First-principles data

| crystal | space group | method | result |
|---|---|---|---|
| trigonal AgCuNpCl6 | P-31c | r2SCAN+U+rVV10 | formation energy relative to the convex hull 16 meV per atom; density 4.76 g cm⁻³; E_form (SOC) -1.456 eV atom⁻¹ |
| cubic ZrVF6 | Fm-3m | r2SCAN+U | formation energy relative to the convex hull 2 meV per atom; density 3.13 g cm⁻³ |